r2SCAN+U run on F6MoNaPb (space group P-31c, No. 163) finished: average spin moment per Mo atom including induced moments = 3 Bohr magnetons
r2SCAN+U run on AsCoO6Sr (space group P312, No. 149) finished: average spin moment per Co atom including induced moments = 2 Bohr magnetons
r2SCAN+U run on EuCd2 (space group Imma) finished: average spin moment per Eu atom including induced moments = 7.45 Bohr magnetons
r2SCAN+U run on CrK3O8P2 (space group C2/m, No. 12) finished: average spin moment per Cr atom including induced moments = 3 Bohr magnetons
r2SCAN+U+rVV10 run on FrI3Ni (space group P63/mmc, No. 194) finished: average spin moment per Ni atom including induced moments = 2 Bohr magnetons
r2SCAN+U run on Br3EuSbYb2 (space group P4/mmm, No. 123) finished: average spin moment per Eu atom including induced moments = 6.98 Bohr magnetons
r2SCAN meta-GGA run on B2FeTa2 (space group Immm, No. 71) finished: average spin moment per Fe atom including induced moments = 2.02 Bohr magnetons
r2SCAN+U+rVV10 run on Cl12Mo2W (space group P-31m, No. 162) finished: average spin moment per Mo atom including induced moments = 3 Bohr magnetons
r2SCAN meta-GGA run on Sc3ZrCo (space group C2/m) finished: average spin moment per Zr atom including induced moments = 0.14 Bohr magnetons, average spin moment per Co atom including induced moments = 0.08 Bohr magnetons
r2SCAN meta-GGA run on Al3Mn2Nb3 (space group Immm, No. 71) finished: average spin moment per Mn atom including induced moments = 2.67 Bohr magnetons
r2SCAN meta-GGA run on Ca2RuF8 (space group C2/m) finished: average spin moment per Ru atom including induced moments = 2 Bohr magnetons
r2SCAN+rVV10 run on Ag3Gd2RbTe5 (space group Cmcm, No. 63) finished: average spin moment per Gd atom including induced moments = 7 Bohr magnetons